NiO$_{4}$Zn$_{3}$ in Cmmm by hybrid DFT (HSE06) (remark: not the ground state) -> volume of the conventional unit cell (16 atoms) 153.7 Å³
CoIr$_{2}$Si$_{6}$ in Immm by r²SCAN+rVV10 -> cell volume V (18 atoms) 255.1 Å³
C$_{2}$In in C2/m by r²SCAN+rVV10 -> volume of the unit cell (Z = 48) 2169 Å³
BiNaS$_{2}$ in I4$_{1}$/amd by DFT-PBEsol -> volume of the unit cell 366.9 Å³, number of atoms in the cell 16